DFT results

According to DFT-r2SCAN, Mg5Rh2ZnIn2 (P4/mbm) has an optical absorption per unit volume of a small spherical particle in water between 400 and 700 nm of 17 μm²/μm³ and an optical absorption per unit volume of a small spherical particle in water between 700 and 1350 nm of 3.3 μm²/μm³.
At the r2SCAN with HSE06 band edges level, a Mg-on-Ga antisite defect in CuMg₂GaS₄ (I-42m, #121) (remark: further charges may be stable) shows an acceptor ionization energy (0/-) of 0.68 eV and an Ec − ε(0/-) of 2.27 eV.
At the DFT-r2SCAN level, Ti3Nb3Au2 (R32) shows a shear modulus G of 84.8 GPa, a Young's modulus E of 219 GPa, a Poisson's ratio ν of 0.29, a theoretical density of 9.93 g cm⁻³, a bulk modulus −V(∂P/∂V) of 175 GPa and an elastic anisotropy index Aᵁ of 0.28.
At the r2SCAN+U level, Co₂OF₃ (Imma, #74) shows a ΔE_hull of 60 meV atom⁻¹ and a theoretical density of 4.78 g cm⁻³.
At the r2SCAN+rVV10 with HSE06 band edges level, a Ba dopant on an Au site in K₃Au₃Sb₂ (R-3m, #166) (in the growth that favours it most) (remark: further charges may be stable) shows an E_form at the VBM (q = +1) of 1.44 eV, an E_form at the VBM (q = 0) of 2.82 eV and an E_form at the VBM (q = -1) of 4.79 eV.
At the DFT-HSE06 level, γ-tungstic oxide (remark: doubtful) shows a theoretical largest eigenvalue gap in the neighborhood of the Fermi level of 2.897 eV and a theoretical energy gap between occupied and unoccupied states of 2.897 eV. Experimentally, WO3 (P21/c) has a band gap of 2.8 eV (monoclinic).
At the DFT-r2SCAN level, MnPt₂Zn₆ (C2/m, #12) shows a Vzz at the Mn nucleus of 4.82 ×10²¹ V/m², a (Vxx − Vyy)/Vzz at the Mn site of 0.06, a size of the Mn NMR quadrupolar coupling CQ of 38.4 MHz and a max. NQR freq. (Mn) of 11.5 MHz.
According to DFT-r2SCAN, strontium metaborate (P2₁/c, #14) (at 600 K) has a lattice thermal conductivity κL in the a direction of 3.1 W m⁻¹ K⁻¹, a phonon thermal conductivity along b of 4.6 W m⁻¹ K⁻¹ and a phonon thermal conductivity parallel to c of 6.0 W m⁻¹ K⁻¹.